With DFT-PBEsol, we obtain for Sc2Al3Ge2 (C2/m, No. 12) a conventional cell volume (14 atoms) of 243.0 Å³ and a volume per atom of 17.35 Å³. Calculations on YMg2Ni (Cmcm) with DFT-r2SCAN yield a volume of the unit cell (16 atoms) of 330.6 Å³. With optB88-vdW, we obtain for perovskite KTaO3 a conventional cell volume of 64.55 Å³ and a number of atoms in the cell of 5. With MACE-MPA-0 (machine-learned potential), we obtain for SrAuAs (P63/mmc, No. 194) a unit cell volume (6 atoms) of 152.5 Å³. Calculations on Cs2Na2HfSe3S (P1, No. 1) with DFT-PBEsol yield a unit cell volume of 331.7 Å³ and a number of atoms in the cell of 9. With r2SCAN+U, we obtain for CrSb3(PO4)6 (R3, No. 146) a unit cell volume (hexagonal axes, 102 atoms) of 1325 Å³. With MACE-MPA-0 (machine-learned potential), we obtain for Na2TlInBr4 (P2/m) a cell volume V of 265.4 Å³, a number of atoms in the cell of 8 and a volume per atom of 33.18 Å³. With DFT-r2SCAN, we obtain for KVTe2O8 (C2/m, No. 12) a unit cell volume (Z = 2) of 386.1 Å³.